{"compound": "K2PuPd3H12", "space_group": "No. 166", "method": "r2SCAN meta-GGA", "field gradient Vzz (K) [×10²¹ V/m²]": 1.19, "field gradient's asymmetry (K)": 0.03, "quadrupole coupling size (K) [MHz]": 1.74, "highest NQR line (K) [MHz]": 0.871, "field gradient Vzz (Pd) [×10²¹ V/m²]": -7.14, "field gradient's asymmetry (Pd)": 0.07}
{"compound": "InHF", "space_group": "No. 12", "method": "r2SCAN+rVV10", "field gradient Vzz (In) [×10²¹ V/m²]": -6.88, "field gradient's asymmetry (In)": 0.75, "quadrupole coupling size (In) [MHz]": 128, "highest NQR line (In) [MHz]": 20.4, "field gradient Vzz (H) [×10²¹ V/m²]": 3.09, "field gradient's asymmetry (H)": 0.00}
{"compound": "C9H13NO3", "space_group": "No. 4", "method": "r2SCAN+rVV10", "field gradient Vzz (N) [×10²¹ V/m²]": -3.31, "field gradient's asymmetry (N)": 0.98, "quadrupole coupling size (N) [MHz]": 1.64, "highest NQR line (N) [MHz]": 1.63}
{"compound": "NaPrS2", "space_group": "No. 166", "method": "r2SCAN meta-GGA", "field gradient Vzz (Na) [×10²¹ V/m²]": 0.012, "field gradient's asymmetry (Na)": 0.00, "quadrupole coupling size (Na) [MHz]": 0.030, "highest NQR line (Na) [MHz]": 0.015, "field gradient Vzz (S) [×10²¹ V/m²]": -0.061, "field gradient's asymmetry (S)": 0.00}
{"compound": "SrAu2Bi4", "space_group": "No. 65", "method": "r2SCAN+rVV10", "field gradient Vzz (Sr) [×10²¹ V/m²]": 2.94, "field gradient's asymmetry (Sr)": 0.10, "quadrupole coupling size (Sr) [MHz]": 21.7, "highest NQR line (Sr) [MHz]": 3.61}
{"compound": "Tl3TiCl7", "space_group": "No. 8", "method": "r2SCAN+rVV10", "field gradient Vzz (Ti) [×10²¹ V/m²]": 0.32, "field gradient's asymmetry (Ti)": 0.77, "quadrupole coupling size (Ti) [MHz]": 1.94, "highest NQR line (Ti) [MHz]": 0.389}
{"compound": "Rb2MoSe3", "space_group": "C2/m", "method": "r2SCAN+rVV10", "field gradient Vzz (Mo) [×10²¹ V/m²]": -5.57, "field gradient's asymmetry (Mo)": 0.37, "quadrupole coupling size (Mo) [MHz]": 2.97, "highest NQR line (Mo) [MHz]": 0.867}
{"compound": "Y2Co2Si", "space_group": "No. 15", "method": "r2SCAN meta-GGA", "field gradient Vzz (Y) [×10²¹ V/m²]": 7.79, "field gradient's asymmetry (Y)": 0.88, "field gradient Vzz (Co) [×10²¹ V/m²]": -0.92, "field gradient's asymmetry (Co)": 0.22, "quadrupole coupling size (Co) [MHz]": 9.36, "highest NQR line (Co) [MHz]": 2.00}